[r2SCAN meta-GGA] Mo₂AlC MAX phase (space group P6₃/mmc): unit cell volume (8 atoms) = 105.6 Å³
[DFT (PBEsol)] tetragonal BaSrBi₅Sb (space group P4/mmm): cell volume (8 atoms) = 251.3 Å³, volume per atom = 31.41 Å³
[r2SCAN+rVV10] Mn(OH)Br (space group C2/m): unit cell volume (Z = 4) = 244.8 Å³
[DFT (PBEsol)] rhombohedral Ga₅NP₂As₂ (space group R3m): volume of the conventional unit cell (hexagonal axes, Z = 3) = 579.5 Å³